Simulation summary

L12 CrPt₃ (space group Pm3̄m) by PBEsol => net magnetic moment per formula unit 2.66 μB
Sn₂P₂Se₆ (space group R3̄) by r²SCAN => net magnetic moment per formula unit 0.00 μB
Ti₄Co₂Al₃Ga₃ (space group I4/mmm) by HSE06 (remark: another spin order may be lower) => net magnetic moment per formula unit 2.05 μB
BaHgSnS₄ (space group Ama2) by r2SCAN+rVV10 => net magnetic moment per formula unit 0.00 μB
CoFe₃Ni₄ (space group P4/mmm) by r²SCAN => net magnetic moment per formula unit 13.17 μB
TlMo(PO₄)₃ (space group R3̄) by r²SCAN => net magnetic moment per formula unit 0.00 μB
ZrTiBr3Cl3 (space group P31m) by vdW-DF-C09 => net magnetic moment per formula unit 0.33 μB
Ta₄MoC₄ (space group I4/m) by r²SCAN => net magnetic moment per formula unit 0.00 μB
Heusler Pd₂TiSn (space group Fm3̄m) by r²SCAN => net magnetic moment per formula unit 0.00 μB
Mg₂IrTcO₆ (space group Pc) by r²SCAN => net magnetic moment per formula unit 0.00 μB
Y₄MgI (space group P6̄m2) by r²SCAN => net magnetic moment per formula unit 0.64 μB
EuB₂O₃F₂ (space group Pnc2) by r²SCAN (remark: the magnetic order is undecided) => net magnetic moment per formula unit 7.00 μB